DFT results

compound; symmetry; method; electron mean free path due to electron-phonon scattering at 300 K [nm]; phonon-limited electrical resistivity at 300 K [uOhm cm]
Ni₃Pt₇; #12; phonons alone in PBEsol, with the spins held in order, at 300 K; 8.6; 12.60